Calculated properties

ZrAuAl2 [P4/mmm], Li substituting for Au, 1 in 8 | r²SCAN | density of states within about 0.4 eV of the Fermi level 0.387 states/eV per atom
Cs2CeTa2O7 [C2/m] | r2SCAN+U | energy of formation -3.0 eV/atom
Sn<sub>2</sub>SeS<sub>3</sub> [Cm], at 300 K | r2SCAN+rVV10 | median free path (heat carriers) 56 nm | median speed (heat carriers) 2.8 km/s | median lifetime (heat carriers) 20 ps
glassy Ge–As–Te (33 at.% Ge, 17 at.% As and 50 at.% Te) | r2SCAN+rVV10 (remark: a learned potential made the glass) | density 5.289 g/cm³ | Young's modulus 24.372 GPa | mean coordination 2.850 | mean bond length 2.631 Å | formation energy 0.066 eV/atom
Cr<sub>7</sub>Ge [Pm-3] | r²SCAN (remark: without LO-TO splitting) | top optical phonon 327 cm-1
Gd<sub>2</sub>NCl<sub>3</sub> [Pbcn] | r²SCAN | bulk modulus 63 GPa
As in place of Si at the interface of CoSi2(001) on Si(001), with half a plane of Co, 1.69×10¹⁴ per cm² | HSE06 (remark: a nearly equal site gives another shift; the contact is strongly strained; the reference site may not be converged; an idealized interface; the same calculation in r2SCAN failed its lab check) | segregation energy (from the interior of Si) -0.78 eV | segregation energy (from the interior of CoSi2) -0.78 eV | partition energy (inside CoSi2 less inside Si) 0.00 eV
C<sub>28</sub>H<sub>28</sub>N<sub>2</sub>O<sub>8</sub> [P-1] | r2SCAN+rVV10 | mean Bader charge (C) 0.37 e | mean Bader charge (H) 0.05 e | mean Bader charge (O) -1.18 e | mean Bader charge (N) -1.24 e